Calculations on Ru$_{2}$GeSi (P2$_{1}$) with PBE yield a shortest distance from Ge to its first shell of neighbours of 2.451 Å and a longest distance from Ge to its first shell of neighbours of 3.033 Å.